First-principles data

Q: What does r2SCAN+rVV10 give for GeNTe (space group Cm)?
A: The ferroelectric switching barrier (upper bound) is 194 meV atom⁻¹, the upper bound on the polar well depth is 1.1 meV atom⁻¹, the upper limit of the intrinsic coercive field is 103 MV/cm and the total-energy difference E(nonpolar reference) − E(polar) is 1.1 meV atom⁻¹.